r²SCAN+rVV10 predicts that the hexagonal CdS(11-20)/orthorhombic Ag2BaSnS4(001) interface has a W_sep of 0.733 J/m2, a minimum interfacial distance of 2.58 Å and an interface dipole potential of 0.200 eV.
r²SCAN+rVV10 predicts that C2/m In2Ge2O7(110) on P42/mnm TiO2(100) has a W_sep of 0.963 J/m2, a minimum interfacial distance of 1.92 Å and an interface dipole potential of -0.220 eV.
r²SCAN+rVV10 gives the cubic KI(100)/tetragonal WO3(001) interface a W_sep of 0.23 J/m2, a minimum interfacial distance of 2.76 Å and an interface dipole potential of -0.91 eV.
r²SCAN+rVV10 predicts that the cubic TaC(100)/tetragonal Zr2Si(001) interface has a W_sep of 3.10 J/m2, a minimum interfacial distance of 2.37 Å and a ΔΦ (TaC relative to Zr2Si) of -0.419 eV.
r²SCAN+rVV10 predicts that the orthorhombic LaFeO3(001)/cubic Si(110) interface, lattice match 2 has a W_sep of 1.92 J/m2, a minimum interfacial distance of 1.71 Å and an interface dipole potential of -1.39 eV.
r²SCAN+rVV10 gives R-3m PtCoO2(0001) on R-3m NaTlO2(10-14) (remark: this method failed a lab check: work of separation) a W_sep of 2.83 J/m2.
r²SCAN+rVV10 predicts that P42/nmc ZrO2(001) on I-42m Cu2ZnGeS4(001) has a W_sep of 0.913 J/m2, a minimum interfacial distance of 2.07 Å and an interface dipole potential of -0.235 eV.
r²SCAN+rVV10 predicts that Fm-3m CaF2(111) on P63mc ZnO(0001)B, fit 2 has a W_sep of 0.952 J/m2 and a minimum interfacial distance of 2.20 Å.
r²SCAN+rVV10 gives TiN(001) on Mo5Si3(101) (W5Si3 structure) a W_sep of 2.88 J/m2, an adhesion energy W_ad (capped at twice the metal's surface energy) of 2.88 J/m2, an equilibrium contact angle of 52 deg and a film–substrate separation of 1.74 Å.
r²SCAN+rVV10 predicts that the orthorhombic AuSn4(110)/tetragonal ZrGeO4(112) interface (remark: this method failed a lab check: work of separation) has a W_sep of 1.25 J/m2.
r²SCAN+rVV10 gives R3m MoS2(0001) on Fm-3m CaF2(111) a W_sep of 0.244 J/m2, a minimum interfacial distance of 3.05 Å and an interface dipole potential of 0.0887 eV.
r²SCAN+rVV10 gives Ca(111) on B-terminated NbB2(0001) a W_sep of 3.15 J/m2, an adhesion energy W_ad (capped at twice the metal's surface energy) of 1.12 J/m2, an equilibrium contact angle of 0 deg and a film–substrate separation of 1.99 Å.